Simulation summary

* LaRh3Bi in Imma: DFT-r2SCAN modulus of the bismuth nuclear quadrupole coupling e²Qq/h 499 MHz, frequency of the uppermost Bi NQR line 83.1 MHz
* o-HfO2 in Pca2_1, F-O pair (F_O–O_i): DFT-HSE06 (remark: F_O–O_i(-1) has rearranged away from the named sites; the host may rearrange around F_O–O_i(-3)) (−1/−3) thermodynamic transition level above the valence band edge 5.49 eV, (−1/−3) thermodynamic transition level below the conduction band edge 0.59 eV
* Li3InU3Se8 in R-3m: DFT-r2SCAN formation enthalpy -1.4 eV/atom
* TlGaSSe in C2/m: DFT-HSE06 computed lowest direct bandgap 1.471 eV
* (110)-oriented ordered ZnTe0.25Se0.75 surface in I-42m: r2SCAN+rVV10 E_surf 0.5 J m⁻²
* HoOCl in P4/nmm, temp. 300 K: DFT-r2SCAN frequency at which the normalised accumulated lattice thermal conductivity for 100 nm crystallites reaches 50% 107 cm-1, frequency at which the normalised accumulated lattice thermal conductivity for 100 nm crystallites reaches 90% 447 cm-1
* La2W3Si4 in P2_1/c: DFT-r2SCAN DOS at E_F with SOC 0.36 per eV per atom, cohesive energy including spin-orbit coupling 5.78 eV/atom
* KBr2 in C2/m, biaxially strained by +4.5% in the (100) plane, cell otherwise fixed: DFT-PBEsol (remark: without LO-TO splitting) maximum zone-center phonon frequency (no LO-TO splitting) 203 cm-1
* Li2Pb2O3 in P21/c: DFT-HSE06 computed E_g (direct) 3.20 eV, computed E_g (with SOC) 2.85 eV, computed minimum vertical band gap in the presence of SOC 3.11 eV
* PdRhO4 in P2_1/c: DFT-HSE06 max. abs. magnetic moment per Rh atom (within atomic spheres) 0.50 μB, max. abs. magnetic moment per O atom (within atomic spheres) 0.15 μB
* La3CuAg3 in Imm2: DFT-r2SCAN lanthanum 5d occupation number per atom 2.3, centroid of the occupied La 5d PDOS (E_F = 0) -1.65 eV, lanthanum 4f occupation number per atom 0.1, centroid of the occupied La 4f PDOS (E_F = 0) -1.63 eV, copper 3d occupation number per atom 9.7, centroid of the occupied Cu 3d PDOS (E_F = 0) -2.97 eV
* La2CoNi2 in C2/m: DFT-r2SCAN V/N 21 Å³ per atom
* SrZn2O3 in Immm: optB86b-vdW (remark: doubtful: it includes the strain energy of another functional's geometry) formation enthalpy -2.0 eV/atom
* HoAl in Pbcm: DFT-r2SCAN (ρλ)_max (worst transport axis) 46.9 ×10⁻¹⁶ Ω m²
* ordered ZrI1.5Br1.5 in P-62m: r2SCAN+rVV10 m* of holes parallel to the (001) plane 8.1 mₑ, m_h* along c 0.11 mₑ
* NaBiSeS in R3m: r2SCAN+rVV10 C11 91.4 GPa, C12 26.5 GPa, C13 26.4 GPa, C33 59.9 GPa, C44 27.8 GPa, C14 9.1 GPa